With HSE06, we obtain for NiSnO3 in R-3 a unit-cell volume (hexagonal axes) of 333.0 Å³ and a number of atoms in the cell of 30.

Calculations on Pt2FePd in Imm2 with PBEsol yield a unit-cell volume of 115.0 Å³ and a number of formula units Z of 2.

With PBEsol, we obtain for cubic NaSr2O6I in Fm-3m a unit-cell volume (Z = 4) of 543.6 Å³.

With rVV10, we obtain for ZrNiSn half-Heusler a unit-cell volume (12 atoms) of 237.4 Å³.